Calculated properties

Crystal; Functional; Remark; Electronic dielectric constant; Static dielectric constant
amorphous Hf59Nb23Al18 oxide; r2SCAN+rVV10; a learned potential made the glass; 4.38; 20.4
Zr0.61Hf0.39O2 glass; r2SCAN+rVV10; a learned potential made the glass; 4.65; 22.7
Te73As27 glass; r2SCAN+rVV10; a learned potential made the glass; 16.7; 34.4
In0.4Ga0.33Zn0.27O1.365 glass; r2SCAN+rVV10; a learned potential made the glass; 4.10; 13.6
S79Ge21 glass; r2SCAN+rVV10; a learned potential made the glass; 4.36; 5.42
Sc2O3-doped HfO2 glass (22 mol% Sc2O3); r2SCAN+rVV10; a learned potential made the glass; 4.34; 21.0
B0.2C0.12N0.18H0.5 glass (density 2.376 g/cm³); r2SCAN+rVV10; "a learned potential made the glass; the glass is under strong stress"; 4.54; 6.54
Ta2O5-Al2O3-La2O3-SiO2 glass (23.4 mol% Al2O3, 13.1 mol% SiO2 and 12.1 mol% La2O3, balance Ta2O5); r2SCAN+rVV10; a learned potential made the glass; 3.83; 15.7